First-principles data

With r²SCAN with HSE06 band edges, we obtain for v_Ti in Sn7Ti3O20 in Cmmm, no. 65 (Wyckoff 2a (0, 0, 0), at the chemical potential limit that most favors the defect) a formation energy with Fermi level at valence band top (charge -4) of 15.37 eV. Calculations on N on Se's site in CdZn4Te4Se in Imm2 (in the growth that favours it most) with r²SCAN+rVV10 with HSE06 band edges yield a formation energy with Fermi level at valence band top (charge 0) of 2.61 eV and a formation energy with Fermi level at valence band top (charge -1) of 2.65 eV. With r²SCAN with HSE06 band edges, we obtain for F_O in orthorhombic TiLa2O5 (growth environment most conducive to this defect, lattice site 4c (0.49, 0.25, 0.1)) (remark: further charges may be stable) a formation energy with Fermi level at valence band top (charge +1) of -3.65 eV. Calculations on O_i in Zr7Ba2O16 in R-3, no. 148 (Δμ at the growth limit of lowest defect ΔH_f) with r²SCAN with HSE06 band edges (remark: further charges may be stable) yield a formation energy with Fermi level at valence band top (charge +2) of 0.30 eV, a formation energy with Fermi level at valence band top (charge +1) of 1.48 eV, a formation energy with Fermi level at valence band top (charge 0) of 2.46 eV, a formation energy with Fermi level at valence band top (charge -1) of 4.56 eV and a formation energy with Fermi level at valence band top (charge -2) of 6.86 eV. Calculations on H_i in MgCu2SiSe2S2 in Fmm2, no. 42 (Δμ at the growth limit of lowest defect ΔH_f) with r²SCAN with HSE06 band edges yield a formation energy with Fermi level at valence band top (charge +1) of 0.93 eV and a formation energy with Fermi level at valence band top (charge -1) of 2.95 eV. With r²SCAN with HSE06 band edges, we obtain for Li_Sr in SrBi6O20P4 in P-1, no. 2 (Δμ at the growth limit of lowest defect ΔH_f) (remark: further charges may be stable) a formation energy with Fermi level at valence band top (charge 0) of 1.41 eV and a formation energy with Fermi level at valence band top (charge -1) of 2.24 eV. With r²SCAN with HSE06 band edges, we obtain for v_O in pyrochlore lutetium stannate (Wyckoff site 48f, x = 0.41, y = 0.12, z = 0.12, optimal growth conditions for forming this defect) (remark: further charges may be stable) a formation energy with Fermi level at valence band top (charge +2) of -3.89 eV, a formation energy with Fermi level at valence band top (charge +1) of -1.37 eV and a formation energy with Fermi level at valence band top (charge 0) of 0.98 eV. With r²SCAN with HSE06 band edges, we obtain for Ni_Ta in Ta7BiO19 in P-6c2, no. 188 (2c site (1/3, 2/3, 0), most favorable growth conditions for the defect) (remark: further charges may be stable) a formation energy with Fermi level at valence band top (charge +1) of 3.02 eV, a formation energy with Fermi level at valence band top (charge -1) of 5.00 eV, a formation energy with Fermi level at valence band top (charge -2) of 6.37 eV and a formation energy with Fermi level at valence band top (charge -3) of 7.88 eV. With r²SCAN+rVV10 with HSE06 band edges, we obtain for Br_Se in bismuth diselenide (BiSe2) in C2/m, no. 12 (most favourable growth environment for this defect, position 4i, (x, y, z) = (0.31, 0, 0.38)) a formation energy with Fermi level at valence band top (charge +1) of 0.02 eV and a formation energy with Fermi level at valence band top (charge 0) of 0.81 eV. With r²SCAN with HSE06 band edges, we obtain for Mg on Si's site in MgSiO3 in Pbca (site 8c at 0.2 0.03 0.84, in the growth that favours it most) a formation energy with Fermi level at valence band top (charge +1) of 3.04 eV, a formation energy with Fermi level at valence band top (charge -1) of 5.86 eV and a formation energy with Fermi level at valence band top (charge -2) of 8.86 eV. With r²SCAN with HSE06 band edges, we obtain for H_i in Bi2GeO5 in Cmc21, no. 36 (Δμ at the growth limit of lowest defect ΔH_f) a formation energy with Fermi level at valence band top (charge +1) of -1.54 eV and a formation energy with Fermi level at valence band top (charge -1) of 4.52 eV. Calculations on H_i in Ba4B2ON4 in Cmce, no. 64 (Δμ at the growth limit of lowest defect ΔH_f) with r²SCAN with HSE06 band edges yield a formation energy with Fermi level at valence band top (charge +1) of -1.10 eV and a formation energy with Fermi level at valence band top (charge -1) of 3.62 eV. With r²SCAN with HSE06 band edges, we obtain for H_i in B-type dysprosia (Δμ at the growth limit of lowest defect ΔH_f) a formation energy with Fermi level at valence band top (charge +1) of -1.53 eV and a formation energy with Fermi level at valence band top (charge -1) of 5.16 eV. Calculations on N_Se in In4CdP4Se in R3m, no. 160 (Δμ at the growth limit of lowest defect ΔH_f) with r²SCAN+rVV10 with HSE06 band edges yield a formation energy with Fermi level at valence band top (charge 0) of 2.70 eV and a formation energy with Fermi level at valence band top (charge -1) of 2.76 eV. Calculations on v_O in AuOF in R-3, no. 148 (Δμ from equilibrium with the host's decomposition products) with r²SCAN with HSE06 band edges (remark: further charges may be stable) yield a formation energy with Fermi level at valence band top (charge 0) of 1.56 eV and a formation energy with Fermi level at valence band top (charge -1) of 4.24 eV. Calculations on Al_Zr in Zr3Y4O12 in P-1, no. 2 (Wyckoff 1a (0, 0, 0), at the chemical potential limit that most favors the defect) with r²SCAN with HSE06 band edges (remark: further charges may be stable) yield a formation energy with Fermi level at valence band top (charge +1) of 1.12 eV, a formation energy with Fermi level at valence band top (charge 0) of 2.36 eV and a formation energy with Fermi level at valence band top (charge -1) of 3.63 eV. Calculations on S_N in 4H-aluminum nitride in P63mc, no. 186 (Wyckoff 2a (0, 0, 0.31), at the chemical potential limit that most favors the defect) with r²SCAN with HSE06 band edges (remark: further charges may be stable) yield a formation energy with Fermi level at valence band top (charge +1) of -1.76 eV. With r²SCAN+rVV10 with HSE06 band edges, we obtain for Si_i in Ba2SiSe4 in P21/m, no. 11 (Δμ at the growth limit of lowest defect ΔH_f) a formation energy with Fermi level at valence band top (charge +4) of 0.00 eV, a formation energy with Fermi level at valence band top (charge +3) of 0.23 eV, a formation energy with Fermi level at valence band top (charge +2) of 0.21 eV, a formation energy with Fermi level at valence band top (charge +1) of 1.86 eV, a formation energy with Fermi level at valence band top (charge 0) of 2.96 eV and a formation energy with Fermi level at valence band top (charge -1) of 4.76 eV. Calculations on Ge_As in CuSrAs in P63/mmc, no. 194 (Δμ at the growth limit of lowest defect ΔH_f) with r²SCAN with HSE06 band edges (remark: further charges may be stable) yield a formation energy with Fermi level at valence band top (charge -1) of 0.19 eV. With r²SCAN with HSE06 band edges, we obtain for v_Mg in HgMgS2 in P3m1, no. 156 (Δμ at the growth limit of lowest defect ΔH_f) (remark: further charges may be stable) a formation energy with Fermi level at valence band top (charge -2) of 3.62 eV. Calculations on C_O in CuBiO2 in P21/m, no. 11 (lattice site 2e (0.8, 0.25, 0.92), growth environment where the defect forms most readily) with r²SCAN+rVV10 with HSE06 band edges yield a formation energy with Fermi level at valence band top (charge -2) of 9.02 eV. With r²SCAN+rVV10 with HSE06 band edges, we obtain for Mg on Bi's site in rhombohedral BiI3 in R-3 (in equilibrium with the phases into which the crystal would decompose) (remark: further charges may be stable) a formation energy with Fermi level at valence band top (charge +1) of 1.48 eV, a formation energy with Fermi level at valence band top (charge 0) of 1.27 eV and a formation energy with Fermi level at valence band top (charge -1) of 2.01 eV. Calculations on Cd_S in Cd3MgS4 in P-43m, no. 215 (Δμ at the growth limit of lowest defect ΔH_f) with r²SCAN+rVV10 with HSE06 band edges (remark: further charges may be stable) yield a formation energy with Fermi level at valence band top (charge +2) of -0.74 eV, a formation energy with Fermi level at valence band top (charge +1) of 1.14 eV, a formation energy with Fermi level at valence band top (charge 0) of 3.00 eV, a formation energy with Fermi level at valence band top (charge -1) of 6.05 eV and a formation energy with Fermi level at valence band top (charge -2) of 9.29 eV. Calculations on Al_Mg in MgAg2SiSe3S in Cm, no. 8 (Δμ at the growth limit of lowest defect ΔH_f) with r²SCAN with HSE06 band edges (remark: further charges may be stable) yield a formation energy with Fermi level at valence band top (charge +1) of -0.21 eV and a formation energy with Fermi level at valence band top (charge -1) of 3.65 eV.